DFT results

With AFQMC, we obtain for orthorhombic indium(I) iodide in Cmcm, #63 a cohesion energy of 2.593 eV per atom. When InI (Cmcm) is measured, the cohesive energy is 2.35 eV per atom.

With r2SCAN+rVV10, we obtain for monoclinic NpCd2I8 in C2/m, #12 a cohesion energy of 2.57 eV per atom, a D_calc of 5.32 g/cm3 and a SOC-corrected formation energy of -0.808 eV per atom.

Calculations on triclinic LiBr7 in P-1, #2 with r2SCAN+rVV10 yield a cohesion energy of 1.90 eV per atom and a D_calc of 3.86 g/cm3.

Calculations on BaSr6Ca in C2/m with DFT (r2SCAN) yield a cohesion energy of 1.84 eV per atom and a D_calc of 2.61 g/cm3.

Calculations on monoclinic ScCeBr5 in P21/m, #11 with r2SCAN+rVV10 yield a cohesion energy of 4.25 eV per atom and a D_calc of 4.87 g/cm3.

With DFT (r2SCAN), we obtain for monoclinic Ca4Sr3Ba2 in C2/m, #12 a cohesion energy of 1.95 eV per atom and a D_calc of 2.47 g/cm3.